At the r2SCAN+rVV10 level, orthorhombic B6 Os8 Y3 (space group Fmmm) shows a net spin moment of 0.00 Bohr magnetons per atom.